DFT results

HgMn3S4 (Pmm2, orthorhombic) by PET-OMat-S (machine-learned potential) (remark: not the ground state) → volume of the conventional unit cell (Z = 1) 187.2 Å³
InRh2Y2 (Immm, orthorhombic) by GGA-PBEsol → volume of the conventional unit cell 206.9 Å³, number of formula units Z 2, volume per atom 20.69 Å³